First-principles data

compound	space group	method	theoretical direct band gap [eV]	renormalisation factor Z at the valence-band maximum	Z factor at the conduction band edge	theoretical SOC-corrected band gap [eV]	theoretical minimum direct band gap with spin-orbit coupling [eV]
BaZr(BO3)2	R-3c	GW (G0W0 from r2SCAN)	7.15	0.78	0.82	7.15	7.15